Simulation summary

## Ag2CdSnS3Se (space group No. 8)
DFT (LDA) results
conventional cell volume: 381.8 Å³
number of atoms in the cell: 16

## SnSiO4 (space group Cmmm)
SevenNet-l3i5 (machine-learned potential) results
volume of the unit cell: 121.8 Å³
number of formula units Z: 2
volume per atom: 10.15 Å³

## CSi11 (space group No. 146)
PET-OMat-S (machine-learned potential) results
cell volume (hexagonal axes, Z = 3): 659.8 Å³

## HgZnTe2 (space group No. 160)
PET-OMat-S+D3(BJ) (machine-learned potential) results
unit cell volume (hexagonal axes): 378.8 Å³
number of formula units Z: 3